DFT results

Task: estimate the HISS result for SrCa₃Pt₄Ga₂ in C2.
Answer: conventional cell volume 439.2 Å³, number of formula units Z 2 and volume per atom 21.96 Å³

Q: What does SevenNet-l3i5+D3(BJ) (machine-learned potential) give for Cd₃ZnTe₄ in Cm?
A: The conventional cell volume is 530.3 Å³ and the number of atoms in the cell is 16.

Q: What does r2SCAN meta-GGA give for CdZn3Sb8 in C2?
A: The conventional cell volume is 1552 Å³ and the number of formula units Z is 4.

Task: estimate the r2SCAN meta-GGA result for MoCrRh4 in Amm2.
Answer: conventional cell volume 166.3 Å³ and number of formula units Z 2

Task: estimate the r2SCAN+rVV10 result for Dy₂NH₂ in P3̄m1.
Answer: conventional cell volume 62.40 Å³, number of atoms in the cell 5 and volume per atom 12.48 Å³

Task: estimate the r2SCAN meta-GGA result for SnS2 in Pna21.
Answer: conventional cell volume (12 atoms) 342.2 Å³ and volume per atom 28.52 Å³

Q: What does vdW-DF-C09 give for In₄SeS₃ in Pm?
A: The conventional cell volume is 216.6 Å³ and the number of formula units Z is 1.

Task: estimate the DFT (PBEsol) result for AuGaSn in F-43m.
Answer: conventional cell volume (12 atoms) 261.6 Å³ and volume per atom 21.80 Å³

Q: What does HSE06 hybrid DFT give for Mg₂CoZn₂Hg in C2/m?
A: The conventional cell volume (12 atoms) is 198.2 Å³.

Q: What does PBE+D3(BJ) give for NbWSe₄ in P6̄m2?
A: The conventional cell volume (6 atoms) is 122.5 Å³.

Task: estimate the PBE+D3(BJ) result for Al6Se5S in Cm.
Answer: conventional cell volume 576.2 Å³ and number of formula units Z 2

Task: estimate the r2SCAN meta-GGA result for CdInPSe in R3m.
Answer: conventional cell volume (hexagonal axes) 325.7 Å³ and number of formula units Z 3